Computed values

| Formula | Space group | Theory | Remark | Result |
|---|---|---|---|---|
| GaIn₃P₂Sb₂ | R3m, No. 160 | SevenNet-0 (machine-learned potential) | - | unit cell volume (hexagonal axes) 710.8 Å³; number of formula units Z 3 |
| AgNiCo | I4mm, No. 107 | EAM (force field) | - | unit cell volume (Z = 2) 80.24 Å³ |
| PaLa₃O₇ | Cmcm, No. 63 | DFT-HSE06 | - | cell volume V (Z = 4) 717.2 Å³ |
| AuAg₃S₂ | R3̄m, No. 166 | MS1 | - | cell volume V (hexagonal axes) 462.2 Å³; number of formula units Z 3 |
| HgNi₆Mn | P6̄m2, No. 187 | DFT-PBEsol | - | unit cell volume (Z = 1) 94.52 Å³; volume per atom 11.81 Å³ |
| rock-salt NiO | - | rev-vdW-DF2 | not the ground state | unit cell volume (8 atoms) 71.59 Å³; volume per atom 8.949 Å³ |
| Mo₂TiHf₅C₄N₄ | C2, No. 5 | PET-OMAD-S (machine-learned potential) | - | unit cell volume 355.4 Å³; number of atoms in the cell 32; volume per atom 11.11 Å³ |
| Sn₄AuNi | P4/mmm, No. 123 | MACE-MPA-0 (machine-learned potential) | - | unit-cell volume (6 atoms) 142.3 Å³ |
| CuAlSe2 | P-42c | DFT-r2SCAN | - | unit cell volume (16 atoms) 345.4 Å³ |
| NiTiSc | P6̄2m, No. 189 | DFT-PBEsol | - | cell volume V 146.9 Å³; number of atoms in the cell 9 |
| HfSSe | P3m1, No. 156 | r2SCAN+D3(BJ) | - | unit cell volume (12 atoms) 284.6 Å³ |
| TiZr₂TaN₄ | Pmm2, No. 25 | DFT-HSE06 | - | unit-cell volume 86.83 Å³; number of atoms in the cell 8; volume per atom 10.85 Å³ |